{"formula": "a-Hf31Zr3.1O61.3N4.6", "xc": "r2SCAN+rVV10", "remark": "a learned potential made the glass", "optical relative permittivity ε_opt": 4.65, "static relative permittivity": 22.8}
{"formula": "amorphous Ge23In5Te72", "xc": "r2SCAN+rVV10", "remark": "a learned potential made the glass", "optical relative permittivity ε_opt": 15.5, "static relative permittivity": 29.7}
{"formula": "a-Si22Al19.5O29.3N29.3", "xc": "r2SCAN+rVV10", "remark": "a learned potential made the glass", "optical relative permittivity ε_opt": 3.35, "static relative permittivity": 8.48}
{"formula": "a-Ta-Zr-La-Te-O (cation ratio Ta:Zr:La:Te = 16:15:5:64)", "xc": "r2SCAN+rVV10", "remark": "a learned potential made the glass", "optical relative permittivity ε_opt": 4.38, "static relative permittivity": 20.3}
{"formula": "a-Si36.1Al4.5O20.8N38.7", "xc": "r2SCAN+rVV10", "remark": "a learned potential made the glass", "optical relative permittivity ε_opt": 3.50, "static relative permittivity": 7.44}
{"formula": "a-Si23.6La10.2Al6.9O32.7N26.7", "xc": "r2SCAN+rVV10", "remark": "a learned potential made the glass", "optical relative permittivity ε_opt": 3.70, "static relative permittivity": 12.6}
{"formula": "amorphous Si-doped Al2O3 (11 cation % Si)", "xc": "r2SCAN+rVV10", "remark": "a learned potential made the glass", "optical relative permittivity ε_opt": 2.71, "static relative permittivity": 7.32}
{"formula": "a-Ta-Hf-Zr-Al-O (cation ratio Ta:Hf:Zr:Al = 41:27:27:5)", "xc": "r2SCAN+rVV10", "remark": "a learned potential made the glass", "optical relative permittivity ε_opt": 4.45, "static relative permittivity": 21.9}
{"formula": "a-Hf30.7Al3.8O62.2N3.3", "xc": "r2SCAN+rVV10", "remark": "a learned potential made the glass", "optical relative permittivity ε_opt": 4.40, "static relative permittivity": 18.4}
{"formula": "a-Hf-Y-Si-O (cation ratio Hf:Y:Si = 71:19:10)", "xc": "r2SCAN+rVV10", "remark": "a learned potential made the glass", "optical relative permittivity ε_opt": 4.09, "static relative permittivity": 17.3}